First-principles data

CoSe (P63/mmc) was studied in optB88-vdW, where its N(E) within ~0.2 eV of EF equals 1.002 states/eV per atom.

Pt(111) in contact with shcherbinaite-type V2O5(001) was studied in r2SCAN+rVV10 (remark: this method failed a lab check: a work of adhesion's change between two substrates), where its separation work equals 0.63 J/m2, its min(W_sep, 2γ_metal) equals 0.63 J/m2 and its contact angle equals 134 degrees.